DFT results

1. Pd₂Ba₃Sb₄ (C2/m): r2SCAN+rVV10 E_f -1.02 eV per atom
2. Rh₂Mg₅La (Immm): DFT-r2SCAN E_f -0.40 eV per atom
3. BiCu₂Sc₅ (I4/mcm): DFT-r2SCAN E_f -0.38 eV per atom
4. PbZn₁₆Si₁₆Sb₃₁ (C2): HSEsol E_f 0.00 eV per atom
5. BaPbGe2O6 (Fm-3m): MACE-MPA-0 (machine-learned potential) E_f -1.83 eV per atom
6. PaCsSe₃ (Cmcm): HSEsol E_f -1.57 eV per atom
7. WNaF₆ (C2/m): r2SCAN+U E_f -2.90 eV per atom; vs lab value: WNaF6 (phase not stated): formation enthalpy = -2211 kJ/mol (single crystal)
8. Ba2CuSn2F14 (C2/c): DFT-r2SCAN E_f -3.06 eV per atom
9. PtLaP (P6̄m2): r2SCAN+SOC E_f -1.53 eV per atom
10. MnMoAl (P4/nmm): MACE-MPA-0 (machine-learned potential) E_f -0.16 eV per atom
11. Gd3GaO (Pm-3m): DFT-r2SCAN E_f -1.48 eV per atom
12. Sb2SSe2 (P-3m1): rev-vdW-DF2 E_f -0.31 eV per atom